Calculated properties

Q: What does PBE0 give for Zn on the Al site next to Ge on the Al site (Zn_Al–Ge_Al) in corundum (aluminium oxide) (remark: some electrons of Ge_Al–Zn_Al(-4) may be the host's own; Ge_Al–Zn_Al(-4) may not be converged; some electrons of Ge_Al(-3) may be the host's own)?
A: The binding energy (positive if they attract) (Ge_Al(-3) + Zn_Al(-1) → Ge_Al–Zn_Al(-4)) is -0.92 eV.